Simulation summary

Formula; Symmetry; System; Theory; Result; experiment
Rh₈YLa₃; R3m; -; r2SCAN; "EFG Vzz (Y) -0.20 ×10²¹ V/m²; asymmetry parameter of the electric field gradient at Y 0.00"; -
Mg₂Te₃O₈; C2/c; n-type conduction; r2SCAN + SOC; "Seebeck coefficient S at T = 600 K and doping concentration 1e+18 cm⁻³ -734 μV K⁻¹; Seebeck coefficient S at T = 600 K and doping concentration 1e+19 cm⁻³ -536 μV K⁻¹; Seebeck coefficient S at T = 600 K and doping concentration 1e+20 cm⁻³ -340 μV K⁻¹; Seebeck coefficient S at T = 600 K and doping concentration 1e+21 cm⁻³ -151 μV K⁻¹"; -
WLa₃O₆Cl₃; P6₃/m; -; r2SCAN; "mean net atomic charge of La from Bader analysis 2.21 e; mean net atomic charge of W from Bader analysis 3.07 e; mean net atomic charge of O from Bader analysis -1.24 e; mean net atomic charge of Cl from Bader analysis -0.75 e"; -
WEuBa₂O₆; R3̄; -; HSE06; calculated lowest direct bandgap 0.62 eV; -
low-temperature dimagnesium nickel tetrahydride; -; -; r2SCAN; "bulk modulus divided by modulus of rigidity 1.42; longitudinal sound velocity 6.35 km/s; transverse sound velocity 3.83 km/s; Debye-averaged speed of sound 4.23 km/s; Debye temperature TD 594 K; glass limit of κ_lat 1.7 W/(m K)"; Debye temperature 520 K (Ni-site Debye temperature only, from gamma-ray scattering, nuclear resonant photon scattering)
NiSi₉; P3̄m1; -; r2SCAN; cell volume per atom 18.1 Å3/atom; -
Y₅La₃S₈; R3̄m; -; r2SCAN; "T_vis of a 10 nm film 73 %; width of the hyperbolic region 0.00 eV; average interband dielectric loss factor ε″ over the 800–2500 nm band 4.9"; -
CuAsTe; Pnma; -; r2SCAN; "elastic constant C11 104 GPa; elastic constant C12 39.9 GPa; elastic constant C13 42.5 GPa; elastic constant C22 89.4 GPa; elastic constant C23 56.0 GPa; elastic constant C33 74.2 GPa"; -